First-principles data

* SrCaFeSnO<sub>6</sub> [F-43m, No. 216]: DFT (r2SCAN) Curie temperature 358 K, mean field temperature 470 K, Curie Weiss temperature 470 K, magnon bandwidth 90 meV
* CaCu(CO<sub>3</sub>)<sub>2</sub> [P-1, No. 2]: r2SCAN+U Curie temperature 1.3 K, mean field temperature 8.9 K, Curie Weiss temperature 8.9 K, magnon bandwidth 9.2 meV
* Sr<sub>2</sub>MnSbO<sub>6</sub> [I4/m, No. 87]: r2SCAN+U Curie temperature 53 K, mean field temperature 66 K, Curie Weiss temperature 66 K, magnon bandwidth 11 meV, spin wave stiffness 45 meV Å², exchange stiffness 0.57 pJ/m
* CaEu(CN2)Cl2 [Cm]: r2SCAN+U Curie temperature 5.3 K, spin wave stiffness 1.5 meV Å², exchange stiffness 0.03 pJ/m